tetragonal Li$_2$LaNpO$_2$Se$_2$ (P4mm, No. 99), Np-237 Mossbauer data
functional: DFT-r2SCAN
Np isomer shift δ (vs. NpAl$_2$): 24 mm/s

NpBr2Cl3 (Imm2), 237Np Mössbauer spectrum
functional: r2SCAN+rVV10
Np isomer shift δ (vs. NpAl$_2$): -20 mm/s

hexagonal Np(BF$_4$)$_3$ (P6$_3$/m, No. 176), Np-237 Mossbauer data
functional: DFT-r2SCAN
Np isomer shift δ (vs. NpAl$_2$): 41 mm/s

rhombohedral NpSe$_2$I$_{12}$ (R-3m, No. 166), Np-237 Mossbauer data
functional: r2SCAN+rVV10
Np isomer shift δ (vs. NpAl$_2$): 2 mm/s